Computed values

Compound  Space group  Case  Method  Result  experiment
orthorhombic RhAsS  Pca2₁  -  DFT (r2SCAN)  heat capacity at constant volume (50 K) 8.1 J/(mol K); heat capacity at constant volume (100 K) 30.9 J/(mol K); heat capacity at constant volume (200 K) 57.0 J/(mol K); heat capacity at constant volume (298 K) 65.7 J/(mol K); heat capacity at constant volume (600 K) 72.3 J/(mol K); heat capacity at constant volume (1000 K) 73.8 J/(mol K)  -
monoclinic AuLa₂LiO₆  P2₁/c  element: Au  a learned potential, harmonic, at constant volume, on a structure that the potential relaxed and DFT didn't  MLIP harmonic CV(298 K) 197 J/(mol K)  -
tetragonal SnZrBa₂O₆  I4/m  -  DFT (PBEsol)  average linear thermal expansion coefficient at 300 K 7.886 10⁻⁶/K; Grüneisen coefficient at a temperature of 300 K 1.560; heat capacity at constant pressure (300 K) 209.4 J/(mol K); entropy at 298.15 K 246.2 J/(mol K)  -
rhombohedral La₄Ba₃O₉  R3  -  DFT (r2SCAN)  heat capacity at constant volume (50 K) 112 J/(mol K); heat capacity at constant volume (100 K) 218 J/(mol K); heat capacity at constant volume (200 K) 320 J/(mol K); heat capacity at constant volume (298 K) 357 J/(mol K); heat capacity at constant volume (600 K) 387 J/(mol K); heat capacity at constant volume (1000 K) 395 J/(mol K)  -
Cu3Sb2  Ibam  -  DFT (r2SCAN)  energy above the ground-state hull 87 meV per atom; cohesive energy 3.27 eV atom⁻¹; density of states at the Fermi level 0.40 per eV per atom; γ_bare 4.75 mJ/(mol K²); crystal density 8.06 g/cm^3; formation energy per atom including spin-orbit coupling 0.089 eV atom⁻¹  -
tetragonal Ga₃NiCo₂  P4/mmm  -  PBEsol+DMFT  electronic specific-heat coefficient γ 10.242 mJ/(mol K²)  -
triclinic Au₈Ag₃Pd  P-1  -  DFT (r2SCAN)  energy above the ground-state hull 3 meV per atom; cohesive energy 3.42 eV atom⁻¹; density of states at the Fermi level 0.26 per eV per atom; γ_bare 7.4 mJ/(mol K²); crystal density 16.13 g/cm^3; formation energy per atom including spin-orbit coupling -0.077 eV atom⁻¹  -
orthorhombic V₃Nb₁₃  Amm2  -  DFT (r2SCAN)  energy above the ground-state hull 35 meV per atom; cohesive energy 6.08 eV atom⁻¹; density of states at the Fermi level 1.02 per eV per atom; γ_bare 38.4 mJ/(mol K²); crystal density 8.11 g/cm^3  -
La4Ru2Ag3  C2/c  -  DFT (r2SCAN)  energy above the ground-state hull 85 meV per atom; cohesive energy 4.30 eV atom⁻¹; density of states at the Fermi level 0.78 per eV per atom; γ_bare 16.56 mJ/(mol K²); crystal density 7.58 g/cm^3  -
monoclinic BiLa₄Sb₂Se  P2/m  -  r2SCAN+rVV10  energy above the ground-state hull 10 meV per atom; cohesive energy 5.12 eV atom⁻¹; density of states at the Fermi level 0.30 per eV per atom; γ_bare 5.60 mJ/(mol K²); crystal density 6.73 g/cm^3; formation energy per atom including spin-orbit coupling -1.653 eV atom⁻¹  -
trigonal Mo₂WO₈  P-3m1  under biaxial strain of +1% in the (001) plane  PBEsol+DMFT  electronic specific-heat coefficient γ 8.50 mJ/(mol K²)  -
NaS2  I-42d  -  DFT (r2SCAN)  heat capacity at constant volume (50 K) 0.96 k_B per atom; heat capacity at constant volume (100 K) 1.83 k_B per atom; heat capacity at constant volume (200 K) 2.50 k_B per atom; heat capacity at constant volume (298 K) 2.74 k_B per atom; heat capacity at constant volume (600 K) 2.92 k_B per atom; heat capacity at constant volume (1000 K) 2.97 k_B per atom  heat capacity 152.2 J/(mol K) for Na2S4 (298.15 K)
monoclinic Cu₄Co₂La₃  C2/m  -  DFT (r2SCAN)  energy above the ground-state hull 123 meV per atom; cohesive energy 4.11 eV atom⁻¹; density of states at the Fermi level 0.74 per eV per atom; γ_bare 15.57 mJ/(mol K²); crystal density 7.11 g/cm^3  -
monoclinic Sn₄In₂Ca₃  C2/m  -  DFT (r2SCAN)  energy above the ground-state hull 70 meV per atom; cohesive energy 3.17 eV atom⁻¹; density of states at the Fermi level 0.18 per eV per atom; γ_bare 3.78 mJ/(mol K²); crystal density 5.22 g/cm^3; formation energy per atom including spin-orbit coupling -0.496 eV atom⁻¹  -
rhombohedral Ti₃CuS₆  R-3  element: Cu  r2SCAN, harmonic  ratio of the frequencies just above and just below the lowest phonon gap in r2SCAN (1 for a gapless spectrum) 1; vibrational zero-point energy at the r²SCAN level 41.8 meV per atom; r2SCAN vibrational entropy at 298 K 271 J/(mol K); mean vibration frequency of copper atoms with the r²SCAN meta-GGA 85 cm^-1; Cu-sublattice mean force constant at the r2SCAN level 31 N/m; one-dimensional root-mean-square displacement of copper at 0 K from r2SCAN 0.0581 Å  -
tetragonal Cu₃TiZr₂  P4/mmm  -  PBEsol+DMFT  electronic specific-heat coefficient γ 23.274 mJ/(mol K²)  -
KCuSbI6  C2  -  r2SCAN+U+rVV10  energy above the ground-state hull 86 meV per atom; density of states at the Fermi level 0.35 per eV per atom; γ_bare 7.38 mJ/(mol K²); crystal density 4.43 g/cm^3; formation energy per atom including spin-orbit coupling -0.540 eV atom⁻¹  -
MnIr3Ga2  Cmmm  -  DFT (r2SCAN)  energy above the ground-state hull 6 meV per atom; cohesive energy 5.53 eV atom⁻¹; density of states at the Fermi level 0.24 per eV per atom; γ_bare 3.42 mJ/(mol K²); crystal density 15.37 g/cm^3; formation energy per atom including spin-orbit coupling -0.463 eV atom⁻¹  -
LaYInSn  Amm2  -  DFT (r2SCAN)  energy above the ground-state hull 64 meV per atom; cohesive energy 4.19 eV atom⁻¹; density of states at the Fermi level 0.62 per eV per atom; γ_bare 5.80 mJ/(mol K²); crystal density 6.31 g/cm^3; formation energy per atom including spin-orbit coupling -0.771 eV atom⁻¹  -
Nb3Mo2Ru  P4/mmm  on the lattice of V3Mo2Ru  PBEsol+DMFT  electronic specific-heat coefficient γ 8.316 mJ/(mol K²)  -
monoclinic FeZr₂As  P2₁/m  -  DFT (r2SCAN)  energy above the ground-state hull 140 meV per atom; cohesive energy 5.41 eV atom⁻¹; density of states at the Fermi level 0.52 per eV per atom; γ_bare 4.88 mJ/(mol K²); crystal density 7.16 g/cm^3  -
orthorhombic Pt₅RhMg₂  Pbam  -  DFT (r2SCAN)  energy above the ground-state hull 15 meV per atom; cohesive energy 5.23 eV atom⁻¹; density of states at the Fermi level 0.88 per eV per atom; γ_bare 16.48 mJ/(mol K²); crystal density 15.58 g/cm^3; formation energy per atom including spin-orbit coupling -0.545 eV atom⁻¹  -
hexagonal Ti₄C₂PS  P-6m2  -  DFT (r2SCAN)  energy above the ground-state hull 11 meV per atom; cohesive energy 6.31 eV atom⁻¹; density of states at the Fermi level 0.40 per eV per atom; γ_bare 7.52 mJ/(mol K²); crystal density 4.62 g/cm^3  -
tetragonal AlNi₂Mo  P4/mmm  (1 1 0)-oriented surface, film 3.8 angstroms in thickness  PBEsol+DMFT  electronic specific-heat coefficient γ 11.484 mJ/(mol K²)  -